Calculated properties

At the HSE06+D3 level, InCsBr3 (P2_1/c) shows a net magnetic moment of 0.00 μB/formula unit.

According to r2SCAN+rVV10, SnSrN2 (R-3m) has a net magnetic moment of 0.00 μB/formula unit.

According to r²SCAN, SnNiTmLi (F-43m) (remark: another spin order may be lower) has a net magnetic moment of 1.85 μB/formula unit.

At the r2SCAN+rVV10 level, YbPd (P213) (remark: the magnetic order is undecided) shows a net magnetic moment of 0.00 μB/formula unit.